Q: What does r2SCAN give for Sr2YAg (space group P4mm)?
A: The η_Q(Y) is 0.00 and the η_Q(Ag) is 0.00.